When SrTi2HfO6 (Imm2) is calculated with DFT-PBEsol (remark: another spin order may be lower), the magnetic moment is 2.00 μB/formula unit. When FeNi2GaN (P4/mmm) is calculated with DFT-PBE, the magnetic moment is 2.04 μB/formula unit. We ran DFT-r2SCAN on PtBe (P2_13) and found that its magnetic moment is 0.00 μB/formula unit. We ran TASK on TlCrVI6 (P312) (remark: another spin order may be lower) and found that its magnetic moment is 6.00 μB/formula unit. When FeNi2Br6 (C2/m) is calculated with DFT-PBEsol (remark: another spin order may be lower), the magnetic moment is 8.00 μB/formula unit. We ran DFT-r2SCAN on FeSi-type chromium monosilicide and found that its magnetic moment is 0.59 μB/formula unit. When Fe3Ni2 (Fmmm) is calculated with rSCAN (remark: another spin order may be lower), the magnetic moment is 9.31 μB/formula unit. We ran r2SCAN+rVV10 on Ta2S (P-3m1) and found that its magnetic moment is 0.00 μB/formula unit.